Simulation summary

r²SCAN gives orthorhombic Ca3Au4Zn4 (Immm) a G-modulus of 22.6 GPa, a Young's modulus of elasticity of 61.6 GPa, a lateral contraction ratio ν of 0.36, a density of 8.66 g/cm3, a bulk modulus B of 74.1 GPa and a universal elastic anisotropy (A_U) of 1.1. r²SCAN gives cubic MgPtCuGa (F-43m) a G-modulus of 31.7 GPa, a Young's modulus of elasticity of 88.1 GPa, a lateral contraction ratio ν of 0.39, a density of 10.1 g/cm3, a bulk modulus B of 135 GPa and a universal elastic anisotropy (A_U) of 9.0. r²SCAN predicts that monoclinic Ba2AuZn2 (C2/m) has a G-modulus of 8.6 GPa, a Young's modulus of elasticity of 23.5 GPa, a lateral contraction ratio ν of 0.36, a density of 6.47 g/cm3, a bulk modulus B of 27.6 GPa and a universal elastic anisotropy (A_U) of 0.87. r²SCAN gives CaGaGe (P63/mmc) a G-modulus of 39 GPa and a Young's modulus of elasticity of 94 GPa.